1. Y₂Rh₃Ir₂B₄ (Fmmm): r2SCAN modulus of rigidity 107 GPa, modulus of elasticity 275 GPa, Poisson's ratio ν 0.28, density 10.2 g/cm3, bulk modulus 208 GPa, A^U 0.29